DFT results

tetragonal Ag2InGaS4 (silver indium gallium sulfide) (I-4) was studied in AMSET without the carriers' screening of phonons (r2SCAN's bands fitted to HSE06's, with spin-orbit coupling), where its POP share of the total electron scattering rate at 600 K (pure crystal) equals 93 %, its ratio of the maximum n-type power factor along the best axis to the worst-axis power factor at the same carrier concentration (AMSET, 600 K) equals 1.0, its maximum n-type power factor along the best axis at 600 K (AMSET) equals 4.3 μW/(cm K²), its electron conductivity σn at 600 K (10¹⁹ electrons/cm³, AMSET) equals 122 S/cm and its μe (n = 10¹⁹ cm⁻³, 600 K, AMSET) equals 76 cm²/Vs. Within AMSET without the carriers' screening of phonons (r2SCAN's bands fitted to HSE06's, with spin-orbit coupling), trigonal CaZn2P2 (calcium zinc phosphide) (P-3m1) is found to have a POP share of the total electron scattering rate at 600 K (pure crystal) of 91 %, a ratio of the maximum n-type power factor along the best axis to the worst-axis power factor at the same carrier concentration (AMSET, 600 K) of 8.4, a maximum n-type power factor along the best axis at 600 K (AMSET) of 39.6 μW/(cm K²), an electron conductivity σn at 600 K (10¹⁹ electrons/cm³, AMSET) of 66 S/cm and a μe (n = 10¹⁹ cm⁻³, 600 K, AMSET) of 41 cm²/Vs. trigonal NaBiGeTe3 (P3m1) was studied in AMSET without the carriers' screening of phonons (r2SCAN's bands fitted to HSE06's, with spin-orbit coupling), where its POP share of the total electron scattering rate at 600 K (pure crystal) equals 94 %, its ratio of the maximum n-type power factor along the best axis to the worst-axis power factor at the same carrier concentration (AMSET, 600 K) equals 34.8, its maximum n-type power factor along the best axis at 600 K (AMSET) equals 10.4 μW/(cm K²), its electron conductivity σn at 600 K (10¹⁹ electrons/cm³, AMSET) equals 56 S/cm and its μe (n = 10¹⁹ cm⁻³, 600 K, AMSET) equals 33 cm²/Vs.